Calculated properties

AlScN₂ (P3m1) (-0.75% [112̄0] uniaxial strain) was studied in r2SCAN, where its energy relative to the unstrained cell equals 0.514 meV/atom and its uniaxial stress, positive in tension equals -1.466 GPa.